First-principles data

Calculations on Sr2MgP2 (Cmc21) with r2SCAN and r2SCAN+rVV10 yield a static εr of 13.5. With r2SCAN meta-GGA, we obtain for Al4Ag11Mg9 (Cmmm, no. 65) an atomic volume of 17.9 A^3/atom. With r2SCAN meta-GGA, we obtain for Gd2GeB2O8 (Pbcn) an RMS atomic displacement (B, a axis, 298 K) of 0.064 Å, a square root of the b-axis mean-square displacement of B at 298 K of 0.062 Å, a square root of the c-axis mean-square displacement (MSD) of B at 298 K of 0.068 Å, an RMS atomic displacement (O, a axis, 298 K) of 0.072 Å, a square root of the b-axis mean-square displacement of O at 298 K of 0.076 Å and a square root of the c-axis mean-square displacement (MSD) of O at 298 K of 0.082 Å. With r2SCAN+U, we obtain for CsNiIrF6 (Imma) an atomic volume of 15.6 A^3/atom. With r2SCAN meta-GGA, we obtain for PtCoMn6 (P4/mmm, no. 123) a C11 of 196 GPa, a C12 of 91.7 GPa, a C13 of 86.0 GPa, a C33 of 184 GPa, a C44 of 111 GPa and a C66 of 129 GPa. Calculations on ZnIr4Ca2P3 (P-4m2, no. 115) with r2SCAN meta-GGA yield an abs. cross section per particle volume (small sphere in water, 400–700 nm) of 16 μm²/μm³ and an abs. cross section per particle volume (small sphere in water, 700–1350 nm) of 4.5 μm²/μm³. With DFT (PBEsol), we obtain for a neutral Fe vacancy in ZnFeTa4 (P4/mcc, no. 124) (periodic cell with 24 atoms) a density of states within about 0.4 eV of the Fermi energy of 1.039 states/eV per atom. With DFT (PBEsol), we obtain for neutral Cu on the Ag site in Al3CuAg (I4mm, no. 107) (periodic cell with 45 atoms) (remark: doubtful) a density of states within about 0.4 eV of the Fermi energy of 0.324 states/eV per atom. Calculations on InCo4Ho7Ge12 (P4/m, no. 83) with r2SCAN meta-GGA yield an unscreened free-carrier plasma energy ħω_p of 2.47 eV, a minimum Drude plasma frequency over polarization directions of 1.65 eV, a lowest plasmon energy of 16.43 eV, a solar absorptivity of the opaque material of 47 %, a luminous transmittance of a 10 nm thick film of 21 % and an energy width ΔE of the hyperbolic window of 0.00 eV. With r2SCAN with HSE06 band edges, we obtain for Cl on O's site in Ruddlesden-Popper Ba2SnO4 (I4/mmm) (site 4e at 0 0 0.16, in the growth that favours it most) (remark: further charges may be stable) a defect formation energy of the -1 charge state for EF at the valence band edge of 7.73 eV. Calculations on Pd6LaSi4 (P-6m2, no. 187) with r2SCAN meta-GGA yield a ρ (I ∥ a) at 300 K of 41 μΩ·cm and a c-axis resistivity at 300 K of 22 μΩ·cm. With r2SCAN meta-GGA, we obtain for melt-quenched amorphous Zr55Ta25Si20 (at.%) (remark: a learned potential made the glass) a harmonic lattice specific heat CV at 500 K of 0.241 J g⁻¹ K⁻¹ and a harmonic lattice specific heat CV at 600 K of 0.243 J g⁻¹ K⁻¹. Calculations on TaCrBa2O6 (Fm-3m, no. 225) (T/K = 600) with r2SCAN+U yield a phonon frequency at which cumulative κ_lat reaches 50% of the total of 79 cm⁻¹ and a phonon frequency at which cumulative κ_lat reaches 90% of the total of 305 cm⁻¹. With DFT (PBEsol), we obtain for B2 AlOs a calculated density of 13.46 g/cm³, an energy above the convex hull of competing phases of 44 meV per atom and a Fermi-level density of states of 0.64 per eV per atom. When it is measured, the density is 13.288 g/cm³ (X-ray). With r2SCAN meta-GGA, we obtain for In2LiS4 (310) (Fd-3m, no. 227) a specific surface energy of 0.13 J m⁻². Calculations on BiGdSrBaO6 (P21, no. 4) with r2SCAN+rVV10 (remark: the magnetic order is undecided) yield a maximum local magnetic moment of 6.82 Bohr magnetons, a volume magnetization μ0M of 0.00 T and an energy of the lowest non-ferromagnetic order relative to the ferromagnetic state of 0.0 meV per magnetic atom.